Computed values

With r²SCAN, we obtain for orthorhombic Ag2SiO3 (P2_12_12_1, orthorhombic) a conventional cell volume of 322.3 Å³ and a number of atoms in the cell of 24.
With AM05, we obtain for Pb2SnSeTe2 (C2) a conventional cell volume of 374.4 Å³ and a number of atoms in the cell of 12.
With PET-MAD-S 1.6 (machine-learned potential), we obtain for monoclinic Cu4PbGeS4Se2 (Cm, monoclinic) a conventional cell volume of 497.5 Å³ and a number of formula units Z of 2.
Calculations on orthorhombic Ta3TiZn2Si2 (Fmm2, orthorhombic) with AM05 yield a conventional cell volume of 479.3 Å³ and a number of formula units Z of 4.
With r²SCAN, we obtain for orthorhombic Er4HgS2 (Cmcm, orthorhombic) a conventional cell volume of 660.5 Å³ and a number of atoms in the cell of 28.
Calculations on monoclinic WMo2S2Se4 (Cm, monoclinic) with rVV10 yield a conventional cell volume of 367.4 Å³ and a number of atoms in the cell of 18.
Calculations on orthorhombic LaInO3 (Pnma) with GGA-PBE yield a conventional cell volume (20 atoms) of 289.5 Å³ and a volume per atom of 14.47 Å³.
With GGA-PBEsol, we obtain for hexagonal Rh3Tl2Pb (P6/mmm, hexagonal) a conventional cell volume (6 atoms) of 122.2 Å³ and a volume per atom of 20.37 Å³.
Calculations on cubic Ta3Au (Fm-3m, cubic) with EAM (force field) yield a conventional cell volume (Z = 4) of 298.4 Å³.
With GGA-PBEsol, we obtain for orthorhombic CaBaTi2O6 (Amm2, orthorhombic) a conventional cell volume of 247.1 Å³ and a number of atoms in the cell of 20.
With HSE, we obtain for tetragonal Ti3Ag (P4/mmm, tetragonal) a conventional cell volume (4 atoms) of 68.63 Å³.
With r2SCAN+rVV10, we obtain for ReSeS (P-1) a conventional cell volume (Z = 4) of 236.6 Å³.
Calculations on rhombohedral TiSiC2 (R3m, rhombohedral) with GGA-PBEsol yield a conventional cell volume (hexagonal axes, 12 atoms) of 139.0 Å³ and a volume per atom of 11.59 Å³.
With r²SCAN, we obtain for orthorhombic Yb2OsB6 (Pbam, orthorhombic) a conventional cell volume of 373.0 Å³ and a number of formula units Z of 4.
With PET-OMAD-S (machine-learned potential), we obtain for cubic NaRbTe (F-43m, cubic) a conventional cell volume (Z = 4) of 502.2 Å³.
Calculations on La3NAs2 (Immm) with GGA-PBEsol yield a conventional cell volume of 297.7 Å³ and a number of atoms in the cell of 12.